monoclinic La2Au2Zn [C2/m, #12]
functional: r²SCAN
La 5d orbital occupancy per atom: 2.3
occupied La 5d band center relative to the Fermi level: -2.16 eV
La 4f orbital occupancy per atom: 0.2
occupied La 4f band center relative to the Fermi level: -1.93 eV
Au 5d orbital occupancy per atom: 9.6
occupied Au 5d band center relative to the Fermi level: -4.95 eV

SrMg4La [F-43m], neutral Mg interstitial, 24-atom cell, from the pure elements
functional: r²SCAN
defect formation energy: 2.03 eV

cubic YB6 [Pm-3m, #221], paired B-on-Y and Y-on-B antisites, charge: 0
functional: r²SCAN
remark: ends as another defect, in which an exchanged atom lies far from the site that it was given
close anti-site pair energy: 11.01 eV

Na8Ga2O7 [P21/c], Tb on Na's site, site 4e at 0.39 0.74 0.47, in the growth that favours it most
functional: r2SCAN with HSE06 band edges
remark: further charges may be stable
energy of defect formation with the Fermi level at the gap centre: -0.47 eV

ScMoF6 [Fm-3m]
functional: r2SCAN+U
formation energy per atom: -3.53 eV atom⁻¹

hexagonal Tc6PdPt [P-6m2, #187]
functional: r²SCAN
interband ε_2 at 3 eV: 39
interband ε_2 at 5 eV: 10

monoclinic Cs4CuP2Cl12 [C2/m, #12]
functional: r2SCAN+rVV10
zz component of the Cu electric-field-gradient tensor in its principal axis system: -9.01 ×10²¹ V/m²
electric field gradient asymmetry η at the copper nucleus: 0.01
absolute value of eQV_zz/h at the copper nucleus: 47.9 MHz
Cu NQR frequency ν_NQR (highest line): 24.0 MHz
zz component of the P electric-field-gradient tensor in its principal axis system: -5.11 ×10²¹ V/m²
electric field gradient asymmetry η at the phosphorus nucleus: 0.17

orthorhombic CsCeMnO3 [Cmcm, #63]
functional: r2SCAN+U
distance to the convex hull: 66 meV per atom
ρ_calc: 5.11 g/cm^3

orthorhombic CaLaInSn [Pmmm, #47]
functional: r²SCAN
interband ε_2 at 3 eV: 11
interband ε_2 at 5 eV: 6.2

hexagonal Ce3AgSiS7 [P6_3, #173]
functional: r²SCAN
net spin moment: 0.00 μ_B/atom

Ti8N5 [P-4m2]
functional: r²SCAN
formation energy per atom: -1.58 eV atom⁻¹

monoclinic RbNa3Tl2I6 [C2/m, #12]
functional: r2SCAN+rVV10
volume per atom: 38.2 Å^3/atom

pseudo-hollandite RbCr5Se8, 600 K
functional: r²SCAN
median velocity of phonons carrying heat along the best-conducting direction: 1.5 km s⁻¹
median lifetime of heat-carrying phonons along the direction of highest thermal conductivity: 2.3 ps

orthorhombic Ba2Ga3Si [Fmmm, #69]
functional: r²SCAN
Si 3p orbital occupancy per atom: 3.3
occupied Si 3p band center relative to the Fermi level: -2.41 eV

Zn2TeSe [R3m], N on Te's site, in the growth that favours it most
functional: r2SCAN+rVV10 with HSE06 band edges
charge-state 0 formation energy (E_F at the VB maximum): 2.13 eV
charge-state -1 formation energy (E_F at the VB maximum): 2.20 eV

MgZnAl4O8 [R3m], neutral Al vacancy (4-fold site), 56-atom cell
functional: r²SCAN
total magnetic moment per cell: 2.998 μ_B
highest spin moment of any atom: 0.253 μ_B